## Au₈Ag₂InGa [C2/m]
GAM results
remark: doubtful: it includes the strain energy of another functional's geometry
energy of mixing from Au4AgGa and Au4AgIn in the Cmmm structure: 3.243 meV/atom